Calculated properties

Calculations on CuPSe4 [C2/c] with r2SCAN+rVV10 yield a C$_{46}$ of -3.3 GPa. Calculations on AlTaB [#63] with r2SCAN yield a C$_{44}$ of 175 GPa, a C$_{55}$ of 198 GPa and a C$_{66}$ of 199 GPa. With r2SCAN, we obtain for Sc$_{10}$Ge$_{3}$As$_{3}$ [#189] a C$_{11}$ of 203 GPa, a C$_{12}$ of 62.3 GPa, a C$_{13}$ of 40.5 GPa, a C$_{33}$ of 156 GPa and a C$_{44}$ of 65.1 GPa. Calculations on ScGeTe$_{3}$ [#11] with r2SCAN+rVV10 yield a C$_{11}$ of 68.2 GPa, a C$_{12}$ of 15.9 GPa, a C$_{13}$ of 21.1 GPa, a C$_{22}$ of 72.0 GPa, a C$_{23}$ of 18.9 GPa and a C$_{33}$ of 35.8 GPa. With r2SCAN, we obtain for Ir$_{4}$La$_{2}$SbAs$_{3}$ [#115] a C$_{11}$ of 206 GPa, a C$_{12}$ of 115 GPa, a C$_{13}$ of 137 GPa, a C$_{33}$ of 223 GPa, a C$_{44}$ of 69.5 GPa and a C$_{66}$ of 70.5 GPa. Calculations on Cr$_{3}$Sr$_{8}$N$_{8}$ [#12] with r2SCAN yield a C$_{46}$ of -0.9 GPa. With r2SCAN, we obtain for GdY7O12 [I212121] a C$_{11}$ of 220 GPa, a C$_{12}$ of 112 GPa, a C$_{13}$ of 112 GPa, a C$_{22}$ of 220 GPa, a C$_{23}$ of 112 GPa and a C$_{33}$ of 221 GPa. With r2SCAN, we obtain for IrBiP [P21/c] a C$_{46}$ of -25.4 GPa.